Calculated properties

r2SCAN+U gives Mg6NiO8 (space group Fm-3m) a unit-cell volume of 577.2 Å³ and a number of atoms in the cell of 60.
MACE-MPA-0 (machine-learned potential) predicts that Ni3InSn2 (space group P6/mmm) has a unit-cell volume (6 atoms) of 104.7 Å³.
BEEF-vdW predicts that NaB3O5 (space group P21/c) has a unit-cell volume of 1243 Å³ and a number of atoms in the cell of 108.
r²SCAN predicts that V3Mo2Ru (space group P4/mmm) has a unit-cell volume (6 atoms) of 83.95 Å³.
HSE06 predicts that Sr2AsPF2 (space group Pm) has a unit-cell volume (Z = 1) of 120.5 Å³.
PBEsol gives Al3B4N7 (space group R3m) a unit-cell volume (hexagonal axes, Z = 3) of 329.3 Å³.
r2SCAN+D4 gives barium gallate (space group Ama2) a unit-cell volume (28 atoms) of 437.5 Å³ and a volume per atom of 15.63 Å³.
r2SCAN+rVV10 gives Sc8TiN6 (space group R-3) a unit-cell volume (hexagonal axes) of 616.5 Å³, a number of formula units Z of 3 and a volume per atom of 13.70 Å³.
PBEsol gives InAlN2 (space group P3m1) a unit-cell volume of 51.62 Å³ and a number of formula units Z of 1.
r²SCAN predicts that NbTi2RuN4 (space group P3m1) has a unit-cell volume (8 atoms) of 80.51 Å³.
MACE-MPA-0 (machine-learned potential) gives RbAuS2O8 (space group P-1) a unit-cell volume of 198.4 Å³ and a number of atoms in the cell of 12.
SevenNet-l3i5 (machine-learned potential) predicts that Ba2SrSn3O9 (space group P4/mmm) has a unit-cell volume (Z = 1) of 216.3 Å³.
r²SCAN predicts that Sn3(PO4)F3 (space group R3) has a unit-cell volume (hexagonal axes, 33 atoms) of 574.5 Å³.
r2SCAN+rVV10 predicts that yttrium monobromide (space group R-3m) has a unit-cell volume (hexagonal axes) of 363.6 Å³, a number of atoms in the cell of 12 and a volume per atom of 30.30 Å³.
HSE06 predicts that BaSrTiO4 (space group P4/nmm) has a unit-cell volume (14 atoms) of 200.8 Å³.
PBE gives Y2FeC4 (space group Ibam) a unit-cell volume (28 atoms) of 362.9 Å³.